Simulation summary

When ZrMg3Sc4 (space group P4/mmm, #123) is calculated with DFT-r2SCAN, the resistivity × MFP, worst axis is 46.7 ×10⁻¹⁶ Ω m².
We ran r2SCAN+rVV10 on C20H8CoN6S8 (space group P-1, #2) and found that its distance between the nearest carbon and hydrogen atoms is 1.08 angstrom, its distance between the nearest carbon and nitrogen atoms is 1.16 angstrom, its shortest C–C bond length is 1.38 angstrom, its distance between the nearest nitrogen and sulfur atoms is 1.61 angstrom, its distance between the nearest carbon and sulfur atoms is 1.72 angstrom and its distance between the nearest cobalt and sulfur atoms is 2.16 angstrom.
When RuO2(100) on TmNiSb(110) is calculated with r2SCAN+rVV10 with HSE06 band edges (remark: this method failed a lab check: a barrier's change between two metals on one substrate; 4f levels left out), the electron barrier height is 0.32 eV and the hole barrier height is 0.06 eV.
When ZnN6 (space group C2, #5) (uniaxial strain ε = +2% along [100]) is calculated with DD-RSH-CAM, the calculated Eg (direct) is 6.977 eV.
When Sc4N2Se3 (space group C2/m, #12) is calculated with DFT-r2SCAN, the a-axis lattice constant is 12.53 angstrom, the unit-cell parameter b is 3.686 angstrom and the lattice parameter c is 9.540 angstrom.
We ran DFT-r2SCAN on Pd2HgKF8 (space group P-1, #2) and found that its K 3p PDOS per atom integrated over occupied states is 6.0, its normalized first moment of the occupied K 3p projected density of states about EF is -10.83 eV, its Hg 5d PDOS per atom integrated over occupied states is 9.9, its normalized first moment of the occupied Hg 5d projected density of states about EF is -5.26 eV, its Pd 4d PDOS per atom integrated over occupied states is 8.1 and its normalized first moment of the occupied Pd 4d projected density of states about EF is -2.15 eV.
When V5P3N (space group P63/mcm, #193) is calculated with DFT-r2SCAN, the free-carrier plasma frequency is 2.42 eV, the r.m.s. Fermi speed is 2.08 ×10⁵ m/s, the interconnect figure of merit ρλ is 18.9 ×10⁻¹⁶ Ω m², the minimum unscreened plasma frequency is 2.05 eV, the maximum plasma frequency is 3.04 eV and the ρλ product along the best axis is 12.6 ×10⁻¹⁶ Ω m².
When H at an interstitial site (H_i) in ZnNaP (space group P4/nmm, #129) (defect formation energy minimized over growth conditions) is calculated with r2SCAN with HSE06 band edges, the ΔEf(q = +1) with the Fermi energy at the VBM is 1.02 eV, the ΔEf(q = 0) with the Fermi energy at the VBM is 2.33 eV and the ΔEf(q = -1) with the Fermi energy at the VBM is 2.93 eV.